Calculated properties

crystal & symmetry & case & method & remark & result \\
\hline
tetragonal Sn$_{3}$Sb$_{2}$As & I4/mmm & - & r2SCAN+rVV10 & - & elastic tensor component C$_{11}$ 110 GPa; elastic tensor component C$_{12}$ 60.2 GPa; elastic tensor component C$_{13}$ 22.8 GPa; elastic tensor component C$_{33}$ 147 GPa; elastic tensor component C$_{44}$ 24.1 GPa; elastic tensor component C$_{66}$ 62.9 GPa \\
Rb2AuCl & R-3m & - & HSE06 & - & cell length a 4.836 angstrom; c-axis lattice parameter 24.24 angstrom; ρ 4.093 g cm⁻³; mean distance to the closest neighbouring atom 3.405 angstrom; closest atom–atom distance 3.362 angstrom \\
starovaite (KCu$_{5}$V$_{3}$O$_{13}$) & - & - & r2SCAN+U & - & T$_{CW}$ -27 K \\
C36H34CoN2O6 & P-1 & - & r2SCAN+rVV10 & - & calculated min. direct gap 1.49 eV \\
LaNi4P2 & P42/mnm & - & r2SCAN & - & mean atomic volume 13.7 Å^3/atom \\
CuPt4Ag3 & P3m1 & - & MACE-MPA-0 (machine-learned potential) & without LO-TO splitting & highest-frequency Γ mode without LO–TO splitting 199 1/cm \\
hexagonal BaPdSb & P$\bar{6}$m2 & - & PBEsol & - & compression modulus 58 GPa \\
D03 Fe$_{3}$Co & Fm$\bar{3}$m & Mn as a dilute alloying solute & r2SCAN & it replaces Co & solution energy at the solubility limit 0.55 eV; volume change ΔV 3.2 Å³ per solute atom; μ$_{solute}$ 3.2 Bohr magnetons \\
monoclinic TlSr$_{2}$NbO$_{6}$ & P2$_{1}$/c & - & r2SCAN & - & m$_{e}$* (DOS) 0.49 m_0; N$_{C}$ (300 K) 8.5e+18 cm⁻³; gap to the next-higher conduction band 0.00 eV; valence-band hole effective mass 2.1 m_0; hole density-of-states effective mass 4.5 m_0; valence band effective density of states N$_{v}$ at room temperature 2.4e+20 cm⁻³ \\
Co6Ni5Rh & Cmmm & - & r2SCAN & - & compression modulus 215 GPa \\
CaMnRuSi2 & I-4m2 & spins up-up-down & HISS & doubtful & ΔE vs. the calculation with initially parallel spins 138.0 meV per Mn atom \\
orthorhombic Ba$_{3}$Ru$_{2}$Sn$_{7}$ & Cmmm & - & r2SCAN & - & average Bader charge of Ba 1.19 e; average Bader charge of Ru -0.89 e; average Bader charge of Sn -0.26 e \\